Simulation summary

Within GGA-PBEsol, ZrAu (No. 123) is found to have a ρλ figure of merit for basal-plane transport of 5.521 10⁻¹⁶ Ω m² and a ρλ product along [001] of 7.899 10⁻¹⁶ Ω m². CoPdSn2 (No. 164) was studied in r²SCAN, where its ρλ figure of merit for basal-plane transport equals 7.434 10⁻¹⁶ Ω m² and its ρλ product along [001] equals 20.77 10⁻¹⁶ Ω m². Within r²SCAN, Ca2AuPd (No. 123) is found to have a ρλ figure of merit for basal-plane transport of 14.35 10⁻¹⁶ Ω m² and a ρλ product along [001] of 13.62 10⁻¹⁶ Ω m². NiRhAl2 (No. 156) (on the lattice of NiCuAl2) was studied in r²SCAN, where its ρλ figure of merit for basal-plane transport equals 7.640 10⁻¹⁶ Ω m² and its ρλ product along [001] equals 17.17 10⁻¹⁶ Ω m². Within r²SCAN, Mg2TiAl (No. 123) (on the lattice of Mg2TiSn) is found to have a ρλ figure of merit for basal-plane transport of 15.64 10⁻¹⁶ Ω m² and a ρλ product along [001] of 19.86 10⁻¹⁶ Ω m². Within LDA, MoSi2-type Ti2Pd (No. 139) is found to have a ρλ figure of merit for basal-plane transport of 10.15 10⁻¹⁶ Ω m² and a ρλ product along [001] of 13.22 10⁻¹⁶ Ω m². Within GGA-PBEsol, Sc2AlGa (P4/mmm) (on the lattice of Sc2ZnGa) is found to have a ρλ figure of merit for basal-plane transport of 19.96 10⁻¹⁶ Ω m² and a ρλ product along [001] of 19.70 10⁻¹⁶ Ω m². Within r²SCAN, TiIr2In (P4/mmm) (on the lattice of ScIr2In) is found to have a ρλ figure of merit for basal-plane transport of 85.02 10⁻¹⁶ Ω m² and a ρλ product along [001] of 6.181 10⁻¹⁶ Ω m². Within GGA-PBEsol, WCu2Ag (No. 123) (on the lattice of WPd2Ag) is found to have a ρλ figure of merit for basal-plane transport of 8.939 10⁻¹⁶ Ω m² and a ρλ product along [001] of 17.65 10⁻¹⁶ Ω m².